rhombohedral Ba3AgBiO6 [R-3c, rhombohedral] by r2SCAN → m_e* (DOS) 0.50 m0, N_c at room temperature 8.9e+18 cm⁻³, energy separation between the two lowest conduction bands 0.66 eV, valence-band hole effective mass 3.6 m0, DOS effective mass m*_DOS (holes) 9.9 m0, N_v at room temperature 7.8e+20 cm⁻³
monoclinic Sr3ScAl2O8 [C2/c, monoclinic] by r2SCAN → m_e* (DOS) 3.3 m0, N_c at room temperature 1.5e+20 cm⁻³, energy of the next same-spin conduction band above the lowest conduction band 0.13 eV, E_CBM(opposite spin) − E_CBM 3.86 eV, valence-band hole effective mass 2.2 m0, DOS effective mass m*_DOS (holes) 2.1 m0